Within r2SCAN, PtZnF6 in R-3 is found to have a root mean square atomic displacement (Zn, ∥ c, 298 K) of 0.091 Å, an rms displacement of Zn perpendicular to c at 298 K of 0.097 Å, a root mean square atomic displacement (Pt, ∥ c, 298 K) of 0.078 Å, an rms displacement of Pt perpendicular to c at 298 K of 0.083 Å, a root mean square atomic displacement (F, ∥ c, 298 K) of 0.119 Å and an rms displacement of F perpendicular to c at 298 K of 0.113 Å. Sr2GaSn3 in Pmm2 was studied in r2SCAN, where its V_zz(Ga) equals -4.36 ×10²¹ V/m², its gallium electric field gradient (EFG) asymmetry parameter equals 0.07, its magnitude of C_Q(Ga) equals 18.0 MHz and its maximum gallium nuclear quadrupole resonance (NQR) frequency equals 9.02 MHz. A random alloy of Co0.233Rh0.767Al in Pm-3m was studied in r2SCAN, where its ΔH_mix equals 9.5 meV per atom, its regular-solution coefficient of the mixing energy equals 0.106 eV per shared site, its volumetric mass density equals 7.72 g cm⁻³ and its relative volume deviation from Vegard's law equals 0.8 %. La3AgAl3 in C2/m was studied in r2SCAN, where its hyperbolic spectral bandwidth Δ(ħω) equals 0.00 eV and its mean ε2 over 800–2500 nm (interband only, no Drude term) equals 42. Sr2LuRhO6 in P21/c was studied in r2SCAN, where its mean atomic volume equals 13.3 Å³ per atom. the PrHg(110) (Pm-3m)/RbF(100) (Fm-3m) contact was studied in r²SCAN+rVV10 with HSE06 band edges (remark: this method failed a lab check: a barrier's change between two metals on one substrate; 4f levels left out), where its n-SBH equals 0.367 eV and its p-SBH equals 7.37 eV. the Pt2Fe2V (100) surface in C2/m (t_film = 8.9 Å) was studied in PBEsol+DMFT, where its largest long-lived d-shell local moment in the paramagnetic state equals 2.823 μB and its maximum short-time (τ = 0) d-shell moment equals 2.934 μB. Within r²SCAN+rVV10, PtTe2(0001) (P-3m1) deposited on Mg3BN3(10-10) (P63/mmc) is found to have a closest atomic contact across the interface of 2.15 Å and an interface dipole (ID) of 1.06 eV. AlInCu2Rh2Hf2 in P-4m2 was studied in r2SCAN, where its ω_p equals 4.14 eV, its v_F,rms equals 4.33 ×10⁵ m/s, its electrical resistivity times electron MFP equals 12.7 ×10⁻¹⁶ Ω m², its minimum plasma frequency equals 4.13 eV, its largest intraband plasma frequency equals 4.17 eV and its ρλ product along the best axis equals 12.6 ×10⁻¹⁶ Ω m². Within MACE-MPA-0 (machine-learned potential), the MoV2O6 (001) surface in P42/mnm (t_film = 4.1 Å) is found to have a surface energy σ of 1.28 J/m². Ir6MnCr5 in Immm was studied in r2SCAN, where its formation energy equals -0.29 eV/atom. Sc2TmNa3Se6 in C2/m was studied in r2SCAN, where its b-axis hole effective mass equals 0.45 mₑ, its m_h* along a equals 0.45 mₑ and its effective mass of holes along c* equals 4.3 mₑ. Within r2SCAN, Be2CaGe2 in P4/nmm is found to have a ħω_ph at 50% of cumulative ρ(77 K) of 17 meV. cubic perovskite barium ruthenate in Pm-3m was studied in r2SCAN, where its G-modulus equals 100 GPa, its E-modulus equals 252 GPa, its Poisson's ratio ν equals 0.26, its volumetric mass density equals 7.35 g cm⁻³, its bulk modulus equals 176 GPa and its universal anisotropy factor A_U equals 0.02. Within PBEsol, Ba2Rb2AsSb in P4mm is found to have a mean atomic volume of 45.5 Å³ per atom. Within PBEsol, Ga2PdRh3 in P-3m1 is found to have a C33 of 376.8 GPa, a C44 of 66.36 GPa, a Poisson's ratio (Hill) of 0.373, a polycrystalline longitudinal elastic wave velocity v_l of 5.187 km s⁻¹, a S-wave velocity of the polycrystalline material of 2.332 km s⁻¹ and a Debye temperature from elastic constants of 327.0 K. La4AgO7 in C2/m was studied in BEEF-vdW, where its calculated bandgap equals 0.00 eV. The (010) surface of Ti5In in Amm2 (5.9 Å film) was studied in r2SCAN (remark: doubtful: the cells may differ in a second way, such as a distortion that only some of them made, so their differences needn't come from the stated change), where its work function φ equals 3.88 eV. Mobile electrons in ordered GaSb0.5P0.5 in I-42d was studied in HSE06 with spin–orbit coupling, where its (S²σ/τ)_max at T = 300 K equals 23 ×10¹⁰ W/(m K² s), its (S²σ/τ)_max at T = 600 K equals 76 ×10¹⁰ W/(m K² s) and its (S²σ/τ)_max at T = 900 K equals 140 ×10¹⁰ W/(m K² s). Within r²SCAN+rVV10, CuAu3(110) (Pm-3m) deposited on ZnSe(110) (F-43m) is found to have a closest atomic contact across the interface of 2.32 Å and an interface dipole (ID) of -0.171 eV. Within r²SCAN+rVV10, lithium aluminum telluride in I-42d is found to have a phonon free energy at 50 K of 35 meV per atom, a phonon free energy at 100 K of 30 meV per atom, a phonon free energy at 200 K of 9 meV per atom, a phonon free energy at 298 K of -22 meV per atom, a phonon free energy at 600 K of -159 meV per atom and a phonon free energy at 1000 K of -398 meV per atom. Mobile electrons in beta-beryllium oxide was studied in r²SCAN with spin–orbit coupling, where its S (900 K, doping 1e+18 cm⁻³) equals -568 uV/K, its S (900 K, doping 1e+19 cm⁻³) equals -371 uV/K and its S (900 K, doping 1e+20 cm⁻³) equals -184 uV/K. AlAg2Te3 in Cc was studied in r²SCAN+rVV10, where its phonon cutoff frequency equals 316 cm⁻¹, its average phonon frequency ⟨ω⟩ equals 127 cm⁻¹, its Debye temperature θ_D from the average phonon frequency equals 243 K, its maximum phonon gap width Δω_max equals 118 cm⁻¹, its energy of zero-point lattice vibrations equals 23.6 meV per atom and its c_V(298 K) equals 0.229 J/(g K). NiCo3Rh2 in C2/m (+2% [001] uniaxial strain) was studied in PBEsol, where its min. optical phonon freq. at Γ (imag. as negative) equals 126.1 cm⁻¹.